Calculated properties

MACE-MPA-0 (machine-learned potential) gives MgPd2Si2 (Cmcm) a unit cell volume (Z = 4) of 331.1 Å³ and a volume per atom of 16.56 Å³.
r2SCAN+D3(BJ) predicts that BaP2O4H4 (Ccce) has a unit cell volume of 569.7 Å³ and a number of atoms in the cell of 44.
RPBE gives Fe3RhN (Pm-3m) a unit cell volume (5 atoms) of 58.86 Å³.
r²SCAN predicts that delafossite copper(I) aluminate (R-3m) has a unit cell volume (hexagonal axes, 12 atoms) of 118.8 Å³.